Simulation summary

Task: estimate the r²SCAN result for a neutral O vacancy (site 2 of 12) in Li4Nb3Mn3Te2O16 in Cm (28-atom cell) (remark: not the ground state).
Answer: mean outward shift of the defect site's first shell of neighbours 0.083 Å and largest shift of a host atom 0.360 Å

Task: estimate the GGA-PBE result for a neutral missing Al atom (3-fold site) in intermetallic Sr5Al9 in R-3m, no. 166 (simulation box of 28 atoms).
Answer: mean outward shift of the defect site's first shell of neighbours -0.059 Å and largest shift of a host atom 0.156 Å

Task: estimate the GGA-PBE result for a neutral missing Mn atom in L12 MnPt3 (simulation box of 32 atoms).
Answer: mean outward shift of the defect site's first shell of neighbours -0.026 Å and largest shift of a host atom 0.026 Å

Q: What does LDA give for a neutral missing Al atom (6-fold site) in theta-alumina in C2/m, no. 12 (simulation box of 30 atoms)?
A: The mean outward shift of the defect site's first shell of neighbours is 0.203 Å and the largest shift of a host atom is 0.368 Å.

Task: estimate the GGA-PBEsol result for a neutral missing As atom (site 1 of 2) in Al3PAs2 in Cc, no. 9 (simulation box of 36 atoms).
Answer: mean outward shift of the defect site's first shell of neighbours -0.233 Å and largest shift of a host atom 0.569 Å

Task: estimate the GGA-PBEsol result for a neutral missing Pd atom in PdSe2 (palladium diselenide) in Pa-3, no. 205 (simulation box of 24 atoms).
Answer: mean outward shift of the defect site's first shell of neighbours 0.001 Å and largest shift of a host atom 0.075 Å

Task: estimate the GGA-PBEsol result for a neutral missing Zn atom in ZnTe (zinc telluride) in I-4m2, no. 119 ((001)-oriented, in-plane biaxial strain of +1.5%, supercell size 32 atoms).
Answer: mean outward shift of the defect site's first shell of neighbours -0.183 Å and largest shift of a host atom 0.185 Å

Task: estimate the GGA-PBEsol result for a neutral missing Al atom in HgFeAl4S8 (mercury iron aluminum sulfide) in F-43m, no. 216 (simulation box of 28 atoms).
Answer: mean outward shift of the defect site's first shell of neighbours 0.048 Å and largest shift of a host atom 0.159 Å